DFT-r2SCAN run on Pa3MnBa4O12 (Im-3m) finished: formation energy relative to the convex hull = 84 meV atom⁻¹, energy of cohesion = 6.58 eV atom⁻¹, electronic DOS g(EF) = 0.65 per eV per atom, γ_bare = 30.8 mJ/(mol K²), crystal density = 7.30 g/cm3, formation energy per atom including spin-orbit coupling = -3.367 eV atom⁻¹
r2SCAN+rVV10 run on AlPdBa2 (R3m) finished: formation energy relative to the convex hull = 38 meV atom⁻¹, energy of cohesion = 3.60 eV atom⁻¹, electronic DOS g(EF) = 0.75 per eV per atom, γ_bare = 7.12 mJ/(mol K²), crystal density = 4.44 g/cm3
DFT-r2SCAN run on MnCr7 (R-3m) finished: formation energy relative to the convex hull = 18 meV atom⁻¹, energy of cohesion = 3.44 eV atom⁻¹, electronic DOS g(EF) = 0.31 per eV per atom, γ_bare = 5.84 mJ/(mol K²), crystal density = 6.59 g/cm3
DFT-r2SCAN run on ScHf3C2S2 (P3m1) finished: formation energy relative to the convex hull = 42 meV atom⁻¹, energy of cohesion = 7.04 eV atom⁻¹, electronic DOS g(EF) = 0.34 per eV per atom, γ_bare = 6.40 mJ/(mol K²), crystal density = 9.27 g/cm3, formation energy per atom including spin-orbit coupling = -1.508 eV atom⁻¹
r2SCAN+rVV10 run on Pa2RbSe5 (Immm) finished: formation energy relative to the convex hull = 27 meV atom⁻¹, energy of cohesion = 5.13 eV atom⁻¹, electronic DOS g(EF) = 0.29 per eV per atom, γ_bare = 5.44 mJ/(mol K²), crystal density = 6.85 g/cm3, formation energy per atom including spin-orbit coupling = -1.632 eV atom⁻¹
DFT-r2SCAN run on TaZrB4 (P6/mmm) finished: formation energy relative to the convex hull = 13 meV atom⁻¹, energy of cohesion = 7.29 eV atom⁻¹, electronic DOS g(EF) = 0.21 per eV per atom, γ_bare = 3.00 mJ/(mol K²), crystal density = 9.05 g/cm3, formation energy per atom including spin-orbit coupling = -0.887 eV atom⁻¹
DFT-r2SCAN run on Sr10RhRu4O20 (I4/m) finished: formation energy relative to the convex hull = 0.0 meV atom⁻¹, energy of cohesion = 5.35 eV atom⁻¹, electronic DOS g(EF) = 0.07 per eV per atom, γ_bare = 5.6 mJ/(mol K²), crystal density = 5.88 g/cm3
DFT-r2SCAN run on C15 Al2Pu finished: formation energy relative to the convex hull = 0.0 meV atom⁻¹, energy of cohesion = 3.95 eV atom⁻¹, electronic DOS g(EF) = 0.64 per eV per atom, γ_bare = 4.56 mJ/(mol K²), crystal density = 8.24 g/cm3, formation energy per atom including spin-orbit coupling = -0.472 eV atom⁻¹ [measured: density = 8.06 g/cm³ (Cu2Mg type, X-ray), formation enthalpy = -141.9 kJ/mol]
DFT-r2SCAN run on BaPdPt2In4 (R-3m) finished: formation energy relative to the convex hull = 75 meV atom⁻¹, energy of cohesion = 4.03 eV atom⁻¹, electronic DOS g(EF) = 0.32 per eV per atom, γ_bare = 6.16 mJ/(mol K²), crystal density = 9.70 g/cm3, formation energy per atom including spin-orbit coupling = -0.625 eV atom⁻¹
DFT-r2SCAN run on YPa4S5 (I4/m) finished: formation energy relative to the convex hull = 6 meV atom⁻¹, energy of cohesion = 6.27 eV atom⁻¹, electronic DOS g(EF) = 1.38 per eV per atom, γ_bare = 32.4 mJ/(mol K²), crystal density = 9.32 g/cm3, formation energy per atom including spin-orbit coupling = -1.852 eV atom⁻¹
DFT-r2SCAN run on SnAlAg4 (P4/mmm) finished: formation energy relative to the convex hull = 92 meV atom⁻¹, energy of cohesion = 3.01 eV atom⁻¹, electronic DOS g(EF) = 0.21 per eV per atom, γ_bare = 3.00 mJ/(mol K²), crystal density = 8.77 g/cm3, formation energy per atom including spin-orbit coupling = 0.041 eV atom⁻¹
DFT-r2SCAN run on PtIr2Hf (P4/mmm) finished: formation energy relative to the convex hull = 9 meV atom⁻¹, energy of cohesion = 7.52 eV atom⁻¹, electronic DOS g(EF) = 0.40 per eV per atom, γ_bare = 3.76 mJ/(mol K²), crystal density = 20.3 g/cm3, formation energy per atom including spin-orbit coupling = -0.936 eV atom⁻¹